Simulation summary

At the PET-OMAD-S (machine-learned potential) level, rock-salt ZrN (space group Fm-3m) shows a mean linear thermal expansion coefficient at 300 K of 6.818 10⁻⁶/K, a mean Grüneisen parameter at 300 K of 1.773, a heat capacity at constant pressure at 300 K of 39.70 J/(mol K) and an entropy at 298.15 K of 38.60 J/(mol K). Experiment gives it a linear thermal expansion coefficient of 7.24 10⁻⁶/K (293 to 1373 K, porosity 4.4%), a heat capacity of 42 J/(mol K) (cubic) and a standard entropy of 9.29 cal/(mol K) (298 K, S298 - S0, without zero-point entropy).

According to PET-OMAD-S (machine-learned potential), MgAgBi (space group F-43m) has a mean linear thermal expansion coefficient at 300 K of 21.55 10⁻⁶/K, a mean Grüneisen parameter at 300 K of 2.068, a heat capacity at constant pressure at 300 K of 75.69 J/(mol K) and an entropy at 298.15 K of 132.93 J/(mol K).

According to PET-OMAD-S (machine-learned potential), KI (space group Fm-3m) has a mean linear thermal expansion coefficient at 300 K of 40.08 10⁻⁶/K, a mean Grüneisen parameter at 300 K of 1.494, a heat capacity at constant pressure at 300 K of 52.00 J/(mol K) and an entropy at 298.15 K of 109.90 J/(mol K). In experiments on it, the linear thermal expansion coefficient is 43 10⁻⁶/K (313 K), the Grüneisen parameter is 1.54 (NaCl structure, from thermal data), the heat capacity is 13.16 cal/(mol K) (298 K) and the standard entropy is 106.4 J/(mol K) (298 K).

According to DFT (PBEsol), Mo (space group Im-3m) has a mean linear thermal expansion coefficient at 300 K of 5.025 10⁻⁶/K, a heat capacity at constant pressure at 300 K of 23.79 J/(mol K) and an entropy at 298.15 K of 28.82 J/(mol K). Experimentally, it has a linear thermal expansion coefficient of 4.9 10⁻⁶/K (fibre), a heat capacity of 24.06 J/(mol K) (298 K) and a standard entropy of 28.7 J/(mol K) (298 K).